First-principles data

formula  space group  system  method  remark  result
Y$_{3}$AgCuAuTe$_{6}$  Cm  -  derived from AMSET without the carriers' screening of phonons (r²SCAN's bands fitted to HSE06's, with spin-orbit coupling), and from the phonons' Boltzmann equation (r²SCAN)  -  p-type zT_max at 900 K with κ$_{lat}$ extrapolated from 300 K 0.92
BaIrIn$_{4}$  Pmma  electrons  r²SCAN + spin-orbit coupling  The undoped crystal's own electrons and holes change the coefficient by 10 μV/K or more up to 10²¹ per cm³ at 300 K, up to 10²¹ at 600 K and up to 10²¹ at 900 K, and the second set's often at heavier doping and lower temperature too. Those values, of which some even have their sign reversed, hang on the overlap, and on giving electrons and holes the same relaxation time. HSE06 gives these bands no gap  thermopower S with 1e+18 carriers/cm³ at room temperature 7 μV K⁻¹; thermopower S with 1e+19 carriers/cm³ at room temperature 7 μV K⁻¹; thermopower S with 1e+20 carriers/cm³ at room temperature 8 μV K⁻¹; thermopower S with 1e+21 carriers/cm³ at room temperature 9 μV K⁻¹
Zr6CON  P42nm  -  DFT (r2SCAN)  -  orbital-resolved DOS at E$_{F}$ for Zr 4d (eV⁻¹ per Zr atom) 0.59; orbital-resolved DOS at E$_{F}$ for C 2p (eV⁻¹ per C atom) 0.12; orbital-resolved DOS at E$_{F}$ for O 2p (eV⁻¹ per O atom) 0.069; orbital-resolved DOS at E$_{F}$ for N 2p (eV⁻¹ per N atom) 0.079
VCoB$_{3}$  Cmcm  -  DFT (r2SCAN)  -  ΔE$_{f}$ -0.60 eV atom⁻¹
YBi$_{2}$O$_{4}$Br  P4/mmm  holes  HSE06 + spin-orbit coupling  -  thermopower S with 1e+18 carriers/cm³ at room temperature 556 μV K⁻¹; thermopower S with 1e+19 carriers/cm³ at room temperature 359 μV K⁻¹; thermopower S with 1e+20 carriers/cm³ at room temperature 176 μV K⁻¹; thermopower S with 1e+21 carriers/cm³ at room temperature 68 μV K⁻¹
TaNi$_{6}$Sn  P4/mmm  (110) biaxial strain, ε = +1%  DFT (r2SCAN)  without LO-TO splitting  ω$_{max}$(Γ) 254 cm⁻¹
SrAl$_{12}$O$_{19}$ (strontium hexaaluminate)  P6$_{3}$mc  -  DFT (r2SCAN)  -  effective hole mass parallel to the ab plane 1.2 m₀
La$_{8}$Ni$_{2}$Rh  C2/m  -  DFT (r2SCAN)  -  saturation magnetisation μ_0M_s 0.040 T; spin polarization of the density of states at the Fermi level 9 %